Computed values

We ran PET-OMat-S (machine-learned potential) on CrPt4CoP in P4/mmm, #123 and found that its lowest optical phonon at the zone centre (negative if imaginary) is 67.57 cm⁻¹.
We ran HSE06 on Ba5AuAg4 in P4/mmm, #123 (remark: doubtful: it includes the strain energy of another functional's geometry) and found that its energy of formation is -0.30 eV per atom.
When KNaCdS2 in P2/c, #13 is calculated with r2SCAN (remark: doubtful), the hole mass (harmonic mean over directions) is 2.502 m_e.
When Nb2Se3 deposited on 3C-SiC (100) is calculated with r2SCAN with HSE06 band edges (remark: this method failed its lab check), the electron barrier is 0.14 eV and the hole barrier is 2.09 eV.
When alpha-BaCu4S3 is calculated with r2SCAN shifted to the HSE06 gap, the calculated onset above band gap is 0.42 eV, the onset of direct absorption at 10 per μm is 2.70 eV, the direct absorption at 589 nm is 1.0 per μm and the efficiency of an ideal solar cell 0.5 μm thick by direct absorption is 15.5 %.
We ran r2SCAN on diamond-cubic Ge in Fd-3m and found that its mean linear thermal expansion (1000 K) is 7.1 ppm/K and its mean linear thermal expansion (1300 K) is 7.2 ppm/K.
We ran r2SCAN on Na4IrO5 in I4, #79 (remark: the crystal is unstable) and found that its energy to give off O2 is 2.02 eV per molecule.
We ran r2SCAN on Au4Ga in Cmmm, #65 and found that its bulk modulus is 122 GPa.